{"formula": "Ba2AuSi", "sg": "R3m, No. 160", "xc": "r²SCAN+rVV10", "convex hull distance ΔE_hull [meV/atom]": 94, "atomisation energy per atom [eV/atom]": 3.83, "ρ [g/cm^3]": 5.38, "formation energy with SOC [eV/atom]": -0.578}
{"formula": "ScIrZn2", "sg": "Pmmn, No. 59", "xc": "r2SCAN meta-GGA", "remark": "metallic, and in good metals electrons carry most of the heat", "bulk modulus divided by modulus of rigidity": 3.60, "compressional wave velocity [km s⁻¹]": 4.32, "shear wave velocity [km s⁻¹]": 1.95, "mean sound speed [km s⁻¹]": 2.20, "Debye characteristic temperature [K]": 264, "κ_min [W/mK]": 0.74}
{"formula": "La2Mn3IrSi4", "sg": "P-4m2", "xc": "r2SCAN meta-GGA", "mean net atomic charge of La from Bader analysis [e]": 1.50, "mean net atomic charge of Mn from Bader analysis [e]": 0.43, "mean net atomic charge of Ir from Bader analysis [e]": -1.64, "mean net atomic charge of Si from Bader analysis [e]": -0.66}
{"formula": "TaSi", "sg": "I41md, No. 109", "case": "on the lattice of TaAs", "xc": "PET-OMat-S (machine-learned potential)", "lowest ω_opt(Γ) (< 0 if imaginary) [cm⁻¹]": 98.88}
{"formula": "K2CoSe2", "sg": "Ibam", "xc": "r²SCAN+rVV10", "elastic modulus c11 [GPa]": 41.7, "elastic modulus c12 [GPa]": 19.2, "elastic modulus c13 [GPa]": 17.2, "elastic modulus c22 [GPa]": 51.3, "elastic modulus c23 [GPa]": 11.1, "elastic modulus c33 [GPa]": 56.7}
{"formula": "P-6m2 TaN(10-11) on Pnma CuSbS2(001)", "xc": "r²SCAN+rVV10", "remark": "this method failed a lab check: work of separation", "interfacial work of separation [J/m²]": 3.39}
{"formula": "Cu2SiTe3", "sg": "Imm2, No. 44", "case": "at 2 GPa", "xc": "PET-OMat-S (machine-learned potential)", "B_0 [GPa]": 62}
{"formula": "CoCl3 (cobaltic chloride)", "sg": "P-31m, No. 162", "case": "2D form, 2 layers", "xc": "HSE06 hybrid DFT", "surface electron affinity (EA) [eV]": 4.83}
{"formula": "ZnSn4Sb5", "sg": "R3m, No. 160", "xc": "r²SCAN+rVV10", "Zn-site V_zz [×10²¹ V/m²]": 7.71, "asymmetry parameter η of the Zn EFG tensor": 0.00, "unsigned quadrupole coupling constant (QCC) of Zn [MHz]": 22.8, "frequency of the uppermost Zn NQR line [MHz]": 6.83}
{"formula": "Bi2(SO4)3 (dibismuth trisulfate)", "sg": "C2/c, No. 15", "xc": "r²SCAN shifted to the HSE06 gap", "optical absorption edge at 1 μm⁻¹ (direct transitions only) [eV]": 5.78, "computed absorption threshold measured from the band-gap energy [eV]": 0.17, "optical absorption edge at 10 μm⁻¹ (direct transitions only) [eV]": 5.93, "absorption coefficient at 589 nm from direct transitions [per μm]": 0.00, "η_max of an ideal 0.5 μm thick solar cell (direct transitions only) [%]": 0.0}
{"formula": "Hf2FeP", "sg": "P21/m, No. 11", "xc": "r2SCAN meta-GGA", "B_0 [GPa]": 155}
{"formula": "Ag2F3", "sg": "R-3c, No. 167", "xc": "r2SCAN meta-GGA", "Ag-site V_zz [×10²¹ V/m²]": -1.36, "asymmetry parameter η of the Ag EFG tensor": 0.00, "F-site V_zz [×10²¹ V/m²]": -7.06, "asymmetry parameter η of the F EFG tensor": 0.85}
{"formula": "SrO4I2", "sg": "Ccce, No. 68", "xc": "vdW-DF-cx", "remark": "doubtful: it relaxed to a cell whose proportions differ from the given one's by over 8%; without LO-TO splitting", "ω_max(Γ) [cm⁻¹]": 642}
{"formula": "Y3SnS2", "sg": "P-3m1, No. 164", "xc": "r2SCAN meta-GGA", "yttrium 4d density of states at the Fermi energy per eV per yttrium atom": 0.77, "tin 5s density of states at the Fermi energy per eV per tin atom": 0.014, "tin 5p density of states at the Fermi energy per eV per tin atom": 0.91, "sulfur 3p density of states at the Fermi energy per eV per sulfur atom": 0.086}
{"formula": "MnSnWO6", "sg": "P-31c", "xc": "r²SCAN+U", "Curie–Weiss θ [K]": -11}
{"formula": "Ba2Zn2GeSi", "sg": "P-6m2, No. 187", "xc": "r2SCAN meta-GGA", "B_0 [GPa]": 47}